First-principles data

rubidium lead bromide (space group R-3)
functional: r2SCAN+rVV10
mass density: 4.41 g/cm3
decomposition energy (negative if stable): 52 meV per atom
cohesive energy: 3.08 eV/atom